Simulation summary

We ran DFT-r2SCAN on YFe4Si2 (space group Pnnm) and found that its average volume of yttrium atoms by Bader partitioning is 14.2 Å³, its average volume of iron atoms by Bader partitioning is 12.9 Å³ and its average volume of silicon atoms by Bader partitioning is 17.0 Å³.